Simulation summary

rock-salt TeY [Fm-3m, cubic]; rev-vdW-DF2; electronic density of states near the Fermi level (within about 0.4 eV) 0.549 states/eV per atom; polycrystalline shear modulus in the Voigt-Reuss-Hill approximation 22.70 GPa; Hill-averaged Young's modulus 61.07 GPa; c11 163.7 GPa; c12 16.66 GPa; c44 7.40 GPa
NNbPtTi2 [P4/mmm, tetragonal]; DFT-r2SCAN; R(450 nm) 50 %; R(550 nm) 55 %; R(633 nm) 56 %; R(650 nm) 56 %
S2SeSn3Te3 [R3, rhombohedral]; rev-vdW-DF2; electronic density of states near the Fermi level (within about 0.2 eV) 0.422 states/eV per atom
As2CdMgSeSr2 [R3m, rhombohedral]; DFT-r2SCAN; G-modulus 34 GPa; E 84 GPa
Cu3Pd7 [C2/m, monoclinic]; DFT-r2SCAN; average QTAIM atomic volume of Pd 15.2 Å3; average QTAIM atomic volume of Cu 11.2 Å3
Ga2Al2As3Sb [Cmm2], +3% uniaxial strain along [010]; DFT-HSE06 (remark: without LO-TO splitting); top zone-centre optical mode 357 1/cm
orthorhombic perovskite O3ScY; DFT-r2SCAN; average on-site harmonic force constant for yttrium 217 N/m; average on-site harmonic force constant for scandium 279 N/m; average on-site harmonic force constant for oxygen 176 N/m
Sc5As4Se [Immm]; DFT-r2SCAN; G-modulus 63 GPa; E 154 GPa
Br6KRb2Sc [C2/m, monoclinic]; r²SCAN + spin-orbit coupling; valence-band spin splitting 0.00 meV; valence-band spin-splitting coefficient α 0.00 eV Å; conduction-electron spin splitting 0.00 meV; linear spin-splitting coefficient of the conduction band 0.00 eV Å
Sn2O(PO4)2 [Pnma]; DFT-r2SCAN; average QTAIM atomic volume of Sn 9.9 Å3; average QTAIM atomic volume of P 2.8 Å3; average QTAIM atomic volume of O 16.6 Å3
AlPdPtY [P-6m2, hexagonal]; DFT-r2SCAN; density of states at the Fermi energy including spin-orbit interaction 0.51 per eV per atom
ZrPt6Cu5 [Cmmm]; DFT-r2SCAN; average volume per atom 14.2 Å3/atom